Calculated properties

NaAm2S3 [Immm]; r²SCAN; magnetisation: 1.05 T; spin polarisation at Fermi level: 100 %
Ca2CeN2 [R-3m]; r2SCAN+rVV10; magnetisation: 0.075 T; spin polarisation at Fermi level: 66 %
KPuGe2Br8 [P-1]; r2SCAN+rVV10; magnetisation: 0.14 T
MnTeS [P3m1]; r2SCAN+rVV10; magnetisation: 0.55 T; spin polarisation at Fermi level: 68 %